DFT results

formula; space group; method; calculated self-trapped electron level above the VBM (any SOC correction included in the gap) [eV]
CdMg₂O₆W; R3, rhombohedral; derived from HSE06, and from the study of self-trapping (r²SCAN, with the carrier's self-interaction removed), with any spin-orbit correction; 2.87
brannerite-type MgO₆V₂; C2/m, monoclinic; derived from HSE06, and from the study of self-trapping (r²SCAN, with the carrier's self-interaction removed), with any spin-orbit correction; 3.01